Calculated properties

## TaFeRuGe [F-43m, cubic]
r2SCAN meta-GGA results
density of states at the Fermi energy: 0.30 per eV per atom

## ordered CaMg0.5Zn1.5 [R-3m, rhombohedral]
DFT (PBEsol) results
density of states N(E) averaged over approximately E_F ± 0.2 eV: 0.603 states/eV per atom
direction-averaged ω_p: 5.492 eV
in-plane Drude plasma frequency: 5.593 eV
intraband plasma energy for polarisation parallel to the c axis: 5.285 eV
⟨ρλ⟩ (orientational average): 11.01 10⁻¹⁶ Ω m²
basal-plane ρλ: 11.09 10⁻¹⁶ Ω m²

## AuCu2InSn4 [P-3m1]
DFT (PBEsol) results
cell volume per atom: 21.6 Å^3/atom

## rhombohedral CsGeCl3 [R3m]
r2SCAN+rVV10 results
elastic stiffness C11: 26.6 GPa
elastic stiffness C12: 6.9 GPa
elastic stiffness C13: 11.9 GPa
elastic stiffness C33: 21.3 GPa
elastic stiffness C44: 14.0 GPa
elastic stiffness C14: 5.4 GPa

## TiCoPd [C2/m, monoclinic]
r2SCAN meta-GGA results
Co quadrupolar coupling constant C_Q (absolute value): 24.1 MHz
highest nuclear quadrupole resonance frequency of cobalt: 5.06 MHz
principal EFG component V_zz at the Pd site: -2.39 ×10²¹ V/m²
palladium electric field gradient (EFG) asymmetry parameter: 0.35
Pd quadrupolar coupling constant C_Q (absolute value): 38.1 MHz
highest nuclear quadrupole resonance frequency of palladium: 11.2 MHz

## (110)-oriented RbNbSe3 surface [P2_12_12_1, orthorhombic]
r2SCAN+rVV10 results
remark: perhaps lowered by a distortion
surface energy γ: 0.36 J/m²

## MoCrNi2 [I4/mmm, tetragonal]
r2SCAN meta-GGA results
density of states at the Fermi energy: 0.89 per eV per atom

## orthorhombic GeS(100) covered by hexagonal MoSe2(0001)
r2SCAN+rVV10 with HSE06 band edges results
valence band step from GeS to MoSe2: -0.0636 eV
conduction band step from GeS to MoSe2: -0.351 eV

## rhombohedral AgInO2(01-12)/NaCl-type NaI(100) interface
r2SCAN+rVV10 results
work of separation W_sep: 0.48 J/m²
shortest interatomic distance across the interface: 2.40 Å
interface dipole potential: 0.26 eV

## Ta2W4Mo [Cm]
HSE06 hybrid DFT results
calculated E_gap: 0.00 eV

## Cs2ReF7 [C2/c]
r2SCAN meta-GGA results
Re quadrupolar coupling constant C_Q (absolute value): 1020 MHz
highest nuclear quadrupole resonance frequency of rhenium: 299 MHz

## C8H6CrSe4 [P-1, triclinic]
r2SCAN+rVV10 results
electron band mass: 1.49 m_e